Calculated properties

B4CoFe3La in Pc; DFT-r2SCAN; bulk modulus 164 GPa
Pd3Pt layer on the (111) face of iridium held at 50 °C; VASP (RPBE); d-band centre -2.06 eV; lowest exchange energy with the second layer 0.57 eV; M-CO stretch of atop CO 485 cm⁻¹; desorption temperature 374 K; CO coverage 0.32 ML